First-principles data

CsLiZnS2 in I-4m2, no. 119, temperature: 300, grain: 50
functional: DFT-PBEsol
lattice thermal conductivity along the most conductive direction at 300 K from the Boltzmann transport equation with PBEsol: 2.88 W m⁻¹ K⁻¹
κl,avg (300 K, isotopically pure, BTE, PBEsol): 2.45 W m⁻¹ K⁻¹
τ_4ph⁻¹/τ_tot⁻¹ of heat-carrying modes (300 K, BTE, PBEsol): 17.0 %
PBEsol BTE phonon MFP at 50% thermal conductivity accumulation at 300 K: 14.7 nm
PBEsol lattice thermal conductivity κa at T = 300 K from the Peierls–Boltzmann equation: 2.88 W m⁻¹ K⁻¹
κph,b (300 K, PBEsol BTE): 2.88 W m⁻¹ K⁻¹